Computed values

r2SCAN+rVV10 predicts that orthorhombic KLiThTe3 [Cmcm] has a splitting of the top two valence bands of 0.00 eV.
r2SCAN meta-GGA predicts that trigonal CuScS2 [P3m1] has a nearest-neighbour Cu–S distance of 2.26 Å and a nearest-neighbour Sc–S distance of 2.54 Å.
r2SCAN meta-GGA gives neutral Vac_Zn in wurtzite-derived Zn3WN4 (Zn-rich limit) an E_f of 4.92 eV.
r2SCAN meta-GGA gives monoclinic Zr2Zn2Ga [C2/m] a density of electronic states at ε_F of 0.42 per eV per atom.
r2SCAN meta-GGA gives Eu2IrGa3 [P63/mmc] a single-axis rms displacement u_rms (Eu, 298 K) of 0.089 Å, a single-axis rms displacement u_rms (Ir, 298 K) of 0.078 Å and a single-axis rms displacement u_rms (Ga, 298 K) of 0.087 Å.
r2SCAN meta-GGA gives BaPtGe3 [I4mm] a SC transition temperature (mu star = 0.10) of 0.64 K and a SC transition temperature (mu star = 0.16) of 0.00 K.
r2SCAN shifted to the HSE06 gap gives triclinic K4PaO5 [P-1] a long-wavelength refractive index of 2.08, a high-frequency dielectric constant of 4.31, a refractive index n (λ = 589 nm) of 1.92, a birefringence Δn at long wavelengths of 0.200, a birefringence Δn at 589 nm of 0.914 and a direct absorption edge (α = 1 μm⁻¹) of 1.08 eV.
r2SCAN+rVV10 predicts that the Nb2CS2/ML BiOI junction has an unrelaxed work of separation W_sep of 0.262 J m-2, a work function Φ of the contact of 5.79 eV and a sheet-induced vacuum level shift of -0.144 eV.
r2SCAN meta-GGA predicts that Sc4OsGa3 [P4/mmm] has an absorption cross section per unit volume of a small sphere in water from 400 to 700 nm of 11 μm²/μm³ and an absorption cross section per unit volume of a small sphere in water from 700 to 1350 nm of 2.8 μm²/μm³.
GW (G0W0@HSE06) gives monoclinic In2HfSiO7 [Cm] a calculated minimum direct energy gap of 5.237 eV.
r2SCAN+rVV10 predicts that monoclinic Ca3Ga2Sb4 [C2/c] has a density of states at the Fermi level with spin-orbit coupling of 0.013 per eV per atom.
r2SCAN meta-GGA predicts that orthorhombic AgAl2 [Pmmn] has a hyperbolic window width of 0.00 eV and an average interband dielectric loss factor ε″ over the 800–2500 nm band of 63.
WC gives tetragonal K2MgTiTe4 [I-42m] an atomic volume of 32.2 Å3/atom.
PET-OMAD-S (machine-learned potential) gives rhombohedral MgAuCl3 [R-3] an atomic volume of 24.1 Å3/atom.
r2SCAN+rVV10 predicts that AgZnGaTe3 [Cm] (at 300 K) has a cubic force at classical thermal amplitudes (% of harmonic) of 22, a percentage share of four-phonon interactions in the scattering of heat-conducting phonons of 26 and a 100 × κ_C/(κ_P + κ_C) of 2.
r2SCAN+rVV10 gives cubic MgS(100) on a tetragonal BaSrTi2O6(110) [perovskite (100)] substrate a work of separation of 0.65 J m-2, a minimum interfacial distance of 2.17 Å and a potential step due to the interface dipole of 0.32 eV.